BaInPdZn [No. 160] by r2SCAN meta-GGA -> volume of the unit cell (hexagonal axes) 322.7 Å³, number of formula units Z 3